Computed values

compound, space group, case, method, result
Au3Ir2, "P2/m, monoclinic", -, r2SCAN meta-GGA, ΔE_f 0.04 eV per atom
Rh4YCa2Sb3, "P-4m2, tetragonal", -, r2SCAN meta-GGA, "ε″ (interband, 3 eV) 12; ε″ (interband, 5 eV) 6.9"
SnCd7, "Fm-3m, cubic", in the unit cell of Ag7Sn, HSE06 hybrid DFT, lowest zone-center optical phonon frequency (negative if imaginary) 69.51 1/cm
ordered In0.5Al0.5O, "R-3m, rhombohedral", "germanium on the aluminum site, 1 of 7 replaced", r2SCAN meta-GGA, lattice parameter along the a axis 2.906 Å; lattice parameter c 19.82 Å; average bond length at the dopant site (6 nearest neighbors) 1.923 Å; ΔV_atom/V_atom 3.064 %